Calculations on tetragonal As2La2OSc2 (space group I4/mmm) with r²SCAN yield an unscreened Drude plasma energy of 2.72 eV, a smallest principal Drude plasma energy ħω_p of 1.96 eV, an energy of the lowest plasmon mode of 13.42 eV, a plasmonic quality factor −ε1/ε2 at 633 nm of 0.26, a solar absorptance αs (opaque) of 55 % and a daylight transmittance of a 10 nm film of 60 %.